r2SCAN gives Ba2TiOF6 (Cc) (remark: signs depend on the cell's orientation) a Pockels coefficient (r42) of 2.28 pm/V, a Pockels coefficient (r23) of 2.20 pm/V, a Pockels coefficient (r21) of -2.00 pm/V and a Pockels coefficient (r62) of -1.63 pm/V. r2SCAN predicts that high-pressure orthorhombic FeP4 (remark: signs depend on the cell's orientation) has a Pockels coefficient (r63) of 1.16 pm/V, a Pockels coefficient (r41) of 0.77 pm/V and a Pockels coefficient (r52) of 0.73 pm/V.